First-principles data

[r2SCAN] Zn4Ti3Sc [P4/mmm]: ρ × λ (worst axis) = 38.4 ×10⁻¹⁶ Ω m²
[r2SCAN] LaRhIrGa2 [P4/nmm]: ρ × λ (worst axis) = 33.3 ×10⁻¹⁶ Ω m²